1. Al11O15N in P1: fully quasi-harmonic phonons in HSE06 (with r2SCAN's k-mesh correction) HSE06 fully quasi-harmonic mean linear CTE at 300 K 4.9 10⁻⁶/K